Calculated properties

With rVV10, we obtain for Sn₂H₂Cl₄ (space group P2₁/c) a unit cell volume of 391.5 Å³ and a number of atoms in the cell of 16.

Calculations on Sc₂₃YBa₂₄O₆₀ (space group Pm) with r²SCAN yield a unit-cell volume of 1699 Å³ and a number of formula units Z of 1.

With r²SCAN+rVV10, we obtain for SrSCl (space group Immm) a cell volume V of 324.8 Å³ and a number of formula units Z of 4.

Calculations on Hg₃ZnSe₄ (space group I-42m) with GGA-PBEsol yield a unit cell volume of 432.5 Å³ and a number of formula units Z of 2.

With HSE, we obtain for NiCo₃Fe₂ (space group P4mm) a unit-cell volume (6 atoms) of 69.88 Å³.

Calculations on Fr3HF2 (space group P-3m1) with HSE yield a volume of the unit cell of 188.3 Å³ and a number of formula units Z of 1.

Calculations on PdFr₂Cl₆ (space group Fm-3m) with r²SCAN+rVV10 yield a volume of the unit cell of 1092 Å³ and a number of formula units Z of 4.

Calculations on CuLuBaSe₃ (space group Cmcm) with HSEsol yield a cell volume V (Z = 4) of 586.1 Å³ and a volume per atom of 24.42 Å³.

With PBE0, we obtain for C15 Pt₂Er a volume of the unit cell of 437.5 Å³, a number of atoms in the cell of 24 and a volume per atom of 18.23 Å³.

With vdW-DF2, we obtain for YMgTlCl₆ (space group P312) a conventional cell volume of 279.9 Å³ and a number of formula units Z of 1.

Calculations on RhAlSr₂O₆ (space group P6₃/mmc) with r²SCAN yield a volume of the unit cell (Z = 4) of 469.6 Å³.

With r²SCAN, we obtain for CsSr6Nb16O32 (space group Pmm2) a cell volume V of 794.8 Å³ and a number of atoms in the cell of 55.

Calculations on ScCu4P2 (space group P42/mnm) with r²SCAN yield a unit cell volume (14 atoms) of 185.5 Å³.

Calculations on Sc₃N₂S (space group P6₃/mmc) with r²SCAN yield a volume of the conventional unit cell (12 atoms) of 159.7 Å³.

Calculations on niobium diarsenide (space group C2/m) with GGA-PBEsol yield a conventional cell volume of 212.6 Å³ and a number of formula units Z of 4.

Calculations on gamma-indium(II) selenide (space group R3m) with DFT-LDA yield a unit cell volume (hexagonal axes) of 338.5 Å³ and a number of atoms in the cell of 12.

Calculations on GaCu₂Ba (space group R-3m) with GGA-PBE yield a cell volume (hexagonal axes) of 276.7 Å³ and a number of atoms in the cell of 12.

With PET-OMat-S (machine-learned potential), we obtain for Zn₃MnO₄ (space group P-43m) a cell volume V of 102.3 Å³ and a number of formula units Z of 1.

With BEEF-vdW, we obtain for Ta5Rh (space group Cmmm) a unit-cell volume of 210.5 Å³ and a number of atoms in the cell of 12.

Calculations on W₂NaSbO₈ (space group P1) with r²SCAN yield a conventional cell volume (12 atoms) of 164.4 Å³.

With GGA-PBEsol, we obtain for Ge₆SiC (space group R3m) a unit cell volume (hexagonal axes, 24 atoms) of 471.2 Å³ and a volume per atom of 19.63 Å³.

Calculations on CaCdBr2 (space group R-3m) with GGA-PBEsol (remark: doubtful: two programs disagree under PBEsol) yield a cell volume (hexagonal axes, Z = 3) of 471.9 Å³ and a volume per atom of 39.33 Å³.

Calculations on Zr₇Hf (space group Immm) with GGA-PBEsol yield a unit-cell volume of 354.7 Å³ and a number of atoms in the cell of 16.

Calculations on RuTi₃ (space group P4/mmm) with DFT-LDA yield a unit cell volume of 59.26 Å³ and a number of atoms in the cell of 4.

With r²SCAN+rVV10, we obtain for Mn₂GeBr₆ (space group P-31c) a volume of the unit cell of 494.1 Å³, a number of formula units Z of 2 and a volume per atom of 27.45 Å³.

Calculations on AlZrN₂ (space group I4₁/amd) with SG4 yield a cell volume of 165.3 Å³ and a number of atoms in the cell of 16.

With DFT-LDA, we obtain for In₂YCsI₆ (space group R3) a unit cell volume (hexagonal axes, 30 atoms) of 1317 Å³.

With SevenNet-l3i5 (machine-learned potential), we obtain for Ge₃Sn₅ (space group Cm) a cell volume of 493.7 Å³ and a number of formula units Z of 2.

Calculations on SnTeClI (space group Cm) with PBE+D3(BJ) yield a conventional cell volume of 1119 Å³ and a number of atoms in the cell of 32.

With r²SCAN, we obtain for La4Zn3Ga (space group R-3m) a unit cell volume (hexagonal axes) of 637.0 Å³, a number of formula units Z of 3 and a volume per atom of 26.54 Å³.

With SCAN+rVV10, we obtain for palladium(IV) fluoride (space group I4₁md) a unit cell volume (Z = 4) of 241.5 Å³.

With r²SCAN, we obtain for MnCa₄O₅ (space group I4/m) a cell volume of 263.0 Å³, a number of atoms in the cell of 20 and a volume per atom of 13.15 Å³.